At the r2SCAN+U+rVV10 level, Rb3Cu2MnBr8 in P-3m1 shows a transport spin polarisation of 100 %.
At the r²SCAN level, orthorhombic Y4Ga3Sn in Imm2 shows a transport spin polarisation of 12 %.